{"formula": "C49-TiSi2", "xc": "SevenNet-l3i5 (machine-learned potential)", "cell volume V (Z = 4) [Å³]": 171.7}
{"formula": "PbGe2Se2S", "sg": "Ama2, no. 40", "xc": "r2SCAN+rVV10", "cell volume V [Å³]": 595.9, "number of atoms in the cell": 24, "volume per atom [Å³]": 24.83}
{"formula": "Ca2MgCoRh", "sg": "C2/c", "xc": "r2SCAN", "remark": "doubtful", "cell volume V [Å³]": 431.2, "number of formula units Z": 4, "volume per atom [Å³]": 21.56}
{"formula": "YAg3", "sg": "Pmmn", "xc": "r2SCAN", "cell volume V [Å³]": 160.7, "number of formula units Z": 2, "volume per atom [Å³]": 20.09}
{"formula": "CrRh", "sg": "Pmma, no. 51", "xc": "HSE03", "cell volume V (4 atoms) [Å³]": 49.46}
{"formula": "PdAuIn2", "sg": "Fm-3m, no. 225", "xc": "SCAN", "cell volume V (16 atoms) [Å³]": 292.9}
{"formula": "TiSe", "sg": "Pnma, no. 62", "xc": "PBEsol", "cell volume V [Å³]": 134.7, "number of formula units Z": 4}
{"formula": "HfWSe4Cl2", "sg": "C2, no. 5", "xc": "r2SCAN+rVV10", "cell volume V (Z = 8) [Å³]": 1517}
{"formula": "Cd3HgSTe3", "sg": "Imm2, no. 44", "xc": "revPBE+D3", "cell volume V [Å³]": 1019, "number of formula units Z": 4}
{"formula": "Ge2SbInTe5", "sg": "P3m1, no. 156", "xc": "LDA", "cell volume V [Å³]": 253.9, "number of atoms in the cell": 9}
{"formula": "CuGaO2", "sg": "P3m1", "xc": "LDA", "remark": "doubtful: it relaxed to a cell whose proportions differ from the given one's by over 8%", "cell volume V (12 atoms) [Å³]": 129.9}
{"formula": "PdMn", "sg": "P4/mmm, no. 123", "xc": "LDA", "remark": "doubtful: the run may have ended in a false, metastable or unconverged electronic or spin state", "cell volume V [Å³]": 26.45, "number of formula units Z": 1}